First-principles data

| Formula | Symmetry | Case | Theory | Cell efficiency under the laser at 520 nm [%] | Open-circuit voltage under the laser at 520 nm [V] | Short-circuit current per watt under the laser at 520 nm [mA/W] | Fill factor under the laser at 520 nm [%] |
|---|---|---|---|---|---|---|---|
| TeS2 | C2 | light: 520, lifetime: 1, gap: HSE06, bands: semilocal | a photovoltaic cell's simulation (drift-diffusion, with HSE06's gap and AMSET on r2SCAN's bands) | 46.5 | 1.32 | 412 | 86 |